MgInGa4 (Immm) by DFT (r2SCAN) → N(E$_F$) 0.34 per eV per atom
EuCr(PO$_4$)$_2$ (C2/c, #15) by r2SCAN+U → N(E$_F$) 0.43 per eV per atom
MgGeP (R$\bar{3}$m, #166) by DFT (r2SCAN) → N(E$_F$) 0.041 per eV per atom
NdScSb (I4/mmm, #139) by r2SCAN+rVV10 → N(E$_F$) 0.88 per eV per atom
BaCu3Zn2 (P6/mmm) by DFT (r2SCAN) → N(E$_F$) 0.43 per eV per atom
Ba$_6$Tc$_2$ON$_6$ (R$\bar{3}$, #148) by DFT (r2SCAN) → N(E$_F$) 0.39 per eV per atom
Ba$_6$Sb$_2$PS (P2$_1$/c, #14) by r2SCAN+rVV10 → N(E$_F$) 0.36 per eV per atom
Fe$_2$CoCuN (P4/mmm, #123) by DFT (r2SCAN) → N(E$_F$) 0.79 per eV per atom
Ca$_4$PdPt$_2$Ag (R$\bar{3}$m, #166) by DFT (r2SCAN) → N(E$_F$) 0.26 per eV per atom
Sr$_2$MgRhZn$_6$ (R$\bar{3}$m, #166) by DFT (r2SCAN) → N(E$_F$) 0.51 per eV per atom
SnRuSe (P2$_1$/c, #14) by DFT (r2SCAN) → N(E$_F$) 0.69 per eV per atom
Mg$_2$CuAuAs$_2$ (Pm, #6) by DFT (r2SCAN) → N(E$_F$) 0.028 per eV per atom